Computed values

At the PET-OMat-S (machine-learned potential) level, Ir2Si3 [No. 194] shows a lowest optical phonon at the zone centre (negative if imaginary) of 54.95 cm⁻¹.
According to DFT (r2SCAN), Y5Sn4 [No. 64] has a shear modulus of 28 GPa and a Young's modulus of 73 GPa.
According to HSE06+SOC, electrons in Ba3Te2S [P-3m1] has a highest power factor over relaxation time (300 K) of 10 ×10¹⁰ W/(m K² s), a highest power factor over relaxation time (600 K) of 29 ×10¹⁰ W/(m K² s) and a highest power factor over relaxation time (900 K) of 49 ×10¹⁰ W/(m K² s).
According to DFT (r2SCAN), CoNi3Cu4 [No. 99] has a density of states within about 0.2 eV of the Fermi level of 0.531 states/eV per atom, a spin polarisation near the Fermi level of -42.98 % and a largest spin moment on one atom of 1.969 μB.
At the DFT (r2SCAN) level, LaRh2O6 [P-31m] (at 600 K) shows a lattice thermal conductivity of 3.0 W/(m K), an isotopically pure lattice thermal conductivity of 3.0 W/(m K), a lattice thermal conductivity in 100 nm grains of 2.7 W/(m K), a lattice thermal diffusivity of 1.0 mm²/s, an isochoric heat capacity of 2.90 MJ/(m³ K) and a heat capacity weighted anharmonic linewidth percent of frequency of 3.2.
At the r2SCAN+rVV10 level, K2CuTaSe4 [No. 70] shows a quadrupole coupling size (Cu) of 7.10 MHz, a highest NQR line (Cu) of 3.70 MHz, a field gradient Vzz (Ta) of -9.20 ×10²¹ V/m², a field gradient's asymmetry (Ta) of 0.86, a quadrupole coupling size (Ta) of 706 MHz and a highest NQR line (Ta) of 139 MHz.
At the r2SCAN+rVV10 level, calcium diiodide [No. 164] shows an electrons per atom (filled shells, I 5p) of 5.7 and a band centre from the valence band top (filled shells, I 5p) of -1.34 eV.
At the r2SCAN+rVV10 level, tetragonal BPO4(100) with a tetragonal WSi2(101) overlayer (remark: this method failed a lab check: work of separation) shows a work of separation of 0.195 J/m².